Calculated properties

crystal; symmetry; theory; volumetric mass density [g cm⁻³]; signed distance to the hull of all other phases (positive above) [meV per atom]; atomisation energy per atom [eV atom⁻¹]
vacancy-ordered double perovskite Rb2PdCl6; -; PBE; 3.06; -99; 2.76
CsLa2Br4Cl; I4/mcm; r2SCAN; 4.70; 35; 4.02